Calculated properties

BaO6Sr5 (#12) by r2SCAN, harmonic → ratio of the lowest phonon gap's upper edge to its lower (1 if there is no gap) by r2SCAN 1, zero-point energy by r2SCAN 39.1 meV per atom, vibrational entropy at 298 K by r2SCAN 347 J/(mol K)
BNZr4 (#74) by r2SCAN, harmonic → ratio of the lowest phonon gap's upper edge to its lower (1 if there is no gap) by r2SCAN 1.76, zero-point energy by r2SCAN 53.9 meV per atom, vibrational entropy at 298 K by r2SCAN 141.0 J/(mol K)
MoO6Sc2 (#136) by r2SCAN, harmonic → ratio of the lowest phonon gap's upper edge to its lower (1 if there is no gap) by r2SCAN 1.02, zero-point energy by r2SCAN 69.2 meV per atom, vibrational entropy at 298 K by r2SCAN 158.4 J/(mol K)
AgNaO8Sc2Zn4 (#166) by r2SCAN, harmonic → ratio of the lowest phonon gap's upper edge to its lower (1 if there is no gap) by r2SCAN 1, zero-point energy by r2SCAN 59.3 meV per atom, vibrational entropy at 298 K by r2SCAN 344 J/(mol K)